Calculated properties

| compound | space group | case | functional | remark | result |
|---|---|---|---|---|---|
| CaHBr(001) (P4/nmm) covered by BaO(100) (Fm-3m), coincidence cell 2 | - | - | r2SCAN+rVV10 with HSE06 band edges | - | valence offset (film less substrate) 3.49 eV; conduction offset (film less substrate) 1.57 eV |
| CuK2Br2Cl2 | Fmmm, orthorhombic | - | r2SCAN+U+rVV10 | - | quadrupole coupling size (Cu) 33.1 MHz; highest NQR line (Cu) 16.6 MHz; field gradient Vzz (Br) 28.1 ×10²¹ V/m²; field gradient's asymmetry (Br) 0.18; quadrupole coupling size (Br) 210 MHz; highest NQR line (Br) 105 MHz |
| In2Mg3F8 | C2/m, monoclinic | - | r2SCAN+rVV10 | - | layer thickness between outermost nuclei 5.10 Å; layer spacing in the crystal 6.82 Å; shortest contact between layers 3.46 Å |
| C19H10AuClF4NPS | P-1, triclinic | - | r2SCAN+rVV10 | - | mean Bader charge (Cl) -0.55 e; mean Bader charge (F) -0.67 e |
| NbHfSe4 | P2/m, monoclinic | - | r2SCAN+rVV10 | - | field gradient Vzz (Hf) -11.3 ×10²¹ V/m²; field gradient's asymmetry (Hf) 0.32; quadrupole coupling size (Hf) 922 MHz; highest NQR line (Hf) 195 MHz; field gradient Vzz (Nb) -5.74 ×10²¹ V/m²; field gradient's asymmetry (Nb) 0.32 |
| Al2PAs | R3m | - | GFN1-xTB (tight binding) | - | elastic constant C44 29.33 GPa; Poisson's ratio (Hill average) 0.290; Vickers hardness (empirical estimate) 5.061 GPa; longitudinal speed of sound in a polycrystal 6.056 km/s; transverse speed of sound in a polycrystal 3.291 km/s; elastic Debye temperature 393.5 K |
| GaCoMo | F-43m, cubic | - | r2SCAN meta-GGA | - | shear modulus 98.0 GPa; Young's modulus 253 GPa; Poisson ratio 0.29; density 8.58 g/cm³; hydrostatic bulk modulus 202 GPa; universal anisotropy index 0.00 |
| ZnHg5SeTe5 | P1, triclinic | neutral interstitial zinc (Zn_i), 36-atom supercell, elemental reference states | r2SCAN meta-GGA | doubtful | formation energy 1.25 eV |
| Ti3WAu2 | P4/mmm | - | r2SCAN meta-GGA | - | density of states within about 0.2 eV of the Fermi level 0.852 states/eV per atom; spin polarisation near the Fermi level 6.41 %; Drude plasma energy (mean over directions) 4.242 eV; Drude plasma energy (in the basal plane) 4.607 eV; Drude plasma energy (along c) 3.398 eV; resistivity times mean free path, ρλ (mean over directions) 11.04 10⁻¹⁶ Ω m² |
| MnCu5 | Cmmm | - | DFT (PBEsol) | - | volume 11.7 Å³/atom |
| Fe4Sr4O11 | Cmmm, orthorhombic | - | r2SCAN+U shifted to the HSE06 gap | - | refractive index at 589 nm (along a) 2.55; refractive index at 589 nm (along b) 4.44; refractive index at 589 nm (along c) 4.19 |
| CrLu2O6 | C2/c, monoclinic | - | r2SCAN meta-GGA | - | volume 11.7 Å³/atom |
| Rh7Yb4Ge6 | Im-3m, cubic | - | r2SCAN meta-GGA | - | states at Fermi level with spin-orbit coupling 1.48 per eV per atom |
| Fe3O10P2 | P2_1/c, monoclinic | temp. 600 K | r2SCAN+U | - | lattice thermal conductivity 1.9 W/(m K); isotopically pure lattice thermal conductivity 1.9 W/(m K); lattice thermal conductivity in 100 nm grains 1.8 W/(m K); lattice thermal diffusivity 0.60 mm²/s; isochoric heat capacity 3.18 MJ/(m³ K); heat capacity weighted anharmonic linewidth percent of frequency 6.1 |
| Sr2Cu4ZnGe3 | P-4m2 | - | r2SCAN meta-GGA | - | plasma frequency 4.84 eV; rms Fermi velocity 6.00 ×10⁵ m/s; resistivity times mean free path 14.1 ×10⁻¹⁶ Ω m²; lowest plasma frequency 4.02 eV; highest plasma frequency 5.20 eV; resistivity times mean free path along best axis 12.2 ×10⁻¹⁶ Ω m² |
| Pd3MnTi4 | P4/mmm, tetragonal | - | r2SCAN meta-GGA | - | mean field temperature 475 K; Curie Weiss temperature 475 K; magnon bandwidth 557 meV |